First-principles data

Crystal	Symmetry	Method	Result
WIrPt intermetallic	Imm2, #44	r²SCAN	Bader volume averaged over W sites 12.7 Å^3; Bader volume averaged over Ir sites 16.0 Å^3; Bader volume averaged over Pt sites 16.1 Å^3
Ba$_{3}$Au$_{4}$Zn$_{7}$ intermetallic	C2/m, #12	r²SCAN	Bader volume averaged over Ba sites 25.5 Å^3; Bader volume averaged over Au sites 28.7 Å^3; Bader volume averaged over Zn sites 17.8 Å^3